Simulation summary

r2SCAN predicts that FeTa$_3$Zr$_2$ [P6$_3$/mmc] has an average QTAIM atomic volume of Zr of 15.9 Å3, an average QTAIM atomic volume of Ta of 20.8 Å3 and an average QTAIM atomic volume of Fe of 18.2 Å3.